According to PBEsol, monoclinic MoGaO3 (space group C2/c) (remark: not the ground state) has a magnetic moment per formula unit of 3.0 μB.
At the HSE06 level, Ba2TcO4 (space group Pbam) shows a magnetic moment per formula unit of 0.00 μB.
According to HSE06, rhombohedral HoTlS2 (space group R-3m) (remark: not the ground state) has a magnetic moment per formula unit of 4.0 μB.
At the r2SCAN level, cubic HfMo2 (space group Fd-3m) shows a magnetic moment per formula unit of 0.00 μB.
At the BEEF-vdW level, tetragonal Fe2NiB (space group I-4) shows a magnetic moment per formula unit of 4.69 μB.
According to r2SCAN+rVV10, orthorhombic MnFeCoNi (space group Pmm2) (remark: another spin order may be lower) has a magnetic moment per formula unit of 8.32 μB.
At the LDA level, orthorhombic YMoO3 (space group Pnma) (remark: not the ground state) shows a magnetic moment per formula unit of 0.98 μB.
According to r2SCAN, trigonal Ca(ClO4)2 (space group P-3) has a magnetic moment per formula unit of 0.00 μB.
According to r2SCAN, Mn2Pd5In (space group Pbam) has a magnetic moment per formula unit of 9.33 μB.
At the r2SCAN+rVV10 level, triclinic In24RuAs7Se24 (space group P1) (remark: the magnetic order is undecided) shows a magnetic moment per formula unit of 1.00 μB.
According to r2SCAN+U, InNp2F8 (space group C2/m) has a magnetic moment per formula unit of 0.00 μB.
At the WC level, TiOF (space group P41212) shows a magnetic moment per formula unit of 1.00 μB.